Task: estimate the r2SCAN result for TiNb2Al9 (Fmmm, #69).
Answer: unit cell volume 755.4 Å³, number of atoms in the cell 48 and volume per atom 15.74 Å³

Task: estimate the r2SCAN result for rock-salt NbC (Fm-3m, #225).
Answer: cell volume 90.00 Å³ and number of atoms in the cell 8

Task: estimate the r2SCAN result for Ag3Nb4O12 (R3).
Answer: volume of the unit cell (hexagonal axes, 57 atoms) 713.6 Å³ and volume per atom 12.52 Å³

Q: What does r2SCAN give for Ca4Tm9H4O8F15 (P63mc, #186)?
A: The volume of the conventional unit cell is 983.2 Å³, the number of formula units Z is 2 and the volume per atom is 12.29 Å³.